formula & symmetry & functional & remark & result \\
\hline
Sr$_{2}$P$_{3}$ & P2$_{1}$/c & r2SCAN+rVV10 & - & E_above_hull 28 meV/atom; cohesion energy 3.98 eV per atom; crystal density 3.63 g/cm3 \\
Sr$_{2}$MnNbO$_{6}$ & I4/m & r2SCAN+U & - & E_above_hull 0.0 meV/atom; crystal density 5.57 g/cm3 \\
RbTmHgTe$_{3}$ & Cmcm & r2SCAN+rVV10 & 4f levels left out & E_above_hull 0.0 meV/atom; crystal density 6.77 g/cm3; ΔH$_{f}$ (incl. SOC) -1.129 eV per atom \\
Tl$_{3}$MgHg$_{2}$F$_{9}$ & P$\bar{3}$m1 & r2SCAN & - & E_above_hull 27 meV/atom; cohesion energy 3.29 eV per atom; crystal density 8.11 g/cm3; ΔH$_{f}$ (incl. SOC) -2.124 eV per atom \\